r2SCAN+rVV10 run on monoclinic C12H12CoN8O2 (space group P21/c, No. 14) finished: n-type DOS effective mass = 9.0 m0, 300 K effective density of conduction-band states NC = 6.7e+20 cm^-3, energy separation to the next conduction band of the same spin = 0.85 eV, mh = 3.9 m0, effective hole mass for density of states calculations = 5.3 m0, Nv at room temperature = 3e+20 cm^-3